Q: What does Meep, on r²SCAN give for Bi6NbO12 (R-3, #148)?
A: The extinction ratio of the wire grid at 365 nm is 5.2 dB and the wire grid polarizer transmission (365 nm) is 88 %.

Task: estimate the Meep, on r²SCAN result for Zr5Te6 (P-3m1).
Answer: extinction ratio of the wire grid at 365 nm 18.4 dB and wire grid polarizer transmission (365 nm) 68 %